DFT results

When the (001) surface plane of Sc4Ni3Si [Pmm2] (non-spin-polarized) is calculated with r²SCAN, the surface energy is 1.09 J/m². When GeBi2S2Te2 [R3m] is calculated with rVV10 (remark: without LO-TO splitting), the highest phonon wavenumber at q = 0 (without LO–TO splitting) is 228 cm^-1. When PdTiO4 [Cmmm] is calculated with HSEsol, the calculated band gap is 1.28 eV. When Zn2Cu [P4/nmm] (-3.6% biaxial strain in the (001) plane, other dimensions held) is calculated with TPSS, the density of states within about 0.2 eV of the Fermi energy is 0.207 states/eV per atom. When W2CrMn5B2 [P4/mbm] is calculated with r²SCAN, the net magnetic moment μ is 0.00 μB/atom. When a disordered solid solution of CaMoxFe1−xO3 (x = 0.25) [Pnma] is calculated with r²SCAN+U, the heat of formation is -2.44 eV/atom. When La2NHTe [I-4m2] (at 300 kelvin) is calculated with r²SCAN, the grain-interior phonon thermal conductivity parallel to a at 100 nm grain size is 5.1 W m⁻¹ K⁻¹, the κL along b in a single 100 nm grain is 5.1 W m⁻¹ K⁻¹ and the single-grain lattice thermal conductivity κl (c axis, 100 nm grain) is 1.8 W m⁻¹ K⁻¹. We ran r²SCAN on V3W3B8 [Pmm2] and found that its ρ × λ (worst axis) is 14.3 ×10⁻¹⁶ Ω m². When TaNi12Ge3 [P4/mmm] is calculated with r²SCAN, the Im ε_inter at ħω = 3 eV is 15 and the Im ε_inter at ħω = 5 eV is 8.9. When PtGe [P6_3/mmc] is calculated with r²SCAN, the principal component of the electric field gradient at the germanium site is 2.83 ×10²¹ V/m², the asymmetry parameter of the electric field gradient at Ge is 0.00, the Ge quadrupolar coupling constant CQ (absolute value) is 13.4 MHz and the highest Ge NQR frequency is 2.24 MHz. When monetite (CaHPO4) [P1] is calculated with r²SCAN, the Ps is 8.4 μC/cm², the upper-bound estimate of the polarization reversal barrier Eb is 5.0 meV/atom, the upper bound on the polar well depth is 3.3 meV/atom, the upper bound on the ideal switching field is 47.9 MV/cm and the energy difference ΔE (non-polar reference minus polar structure) is 3.3 meV/atom. We ran r²SCAN+rVV10 on Sc3In2Se6 [C2/m] and found that its volume-normalized absorption cross section of a small nanosphere in water (400–700 nm) is 7.0 μm²/μm³ and its volume-normalized absorption cross section of a small nanosphere in water (700–1350 nm) is 2.1 μm²/μm³. When Ti4Zn2In5 [P2/m] is calculated with r²SCAN, the reflectance (λ = 450 nm) is 44 %, the reflectance (λ = 550 nm) is 48 %, the reflectance (λ = 633 nm) is 51 % and the reflectance (λ = 650 nm) is 52 %. We ran r²SCAN on Ba3Pd4As4 [C2/m] and found that its incompressibility is 72 GPa. When SmIrPt [Imma] is calculated with SevenNet-l3i5 (machine-learned potential), the VRH shear modulus G is 48.26 GPa, the Hill-averaged Young's modulus is 132.4 GPa, the VRH Poisson's ratio is 0.371, the longitudinal wave speed cL in a polycrystal is 3.888 km/s, the S-wave velocity of the polycrystalline material is 1.758 km/s and the elastic Debye temperature θD is 220.9 K. We ran HSE06 with spin–orbit coupling on electrons in C6H15NO8 [P21] (remark: The electrons are so heavy that they may hop rather than move in bands, which the calculation assumes) and found that its 900 K Seebeck coefficient when doped to 1e+18 carriers per cubic centimeter is -762 μV K⁻¹, its 900 K Seebeck coefficient when doped to 1e+19 carriers per cubic centimeter is -563 μV K⁻¹, its 900 K Seebeck coefficient when doped to 1e+20 carriers per cubic centimeter is -364 μV K⁻¹ and its 900 K Seebeck coefficient when doped to 1e+21 carriers per cubic centimeter is -157 μV K⁻¹.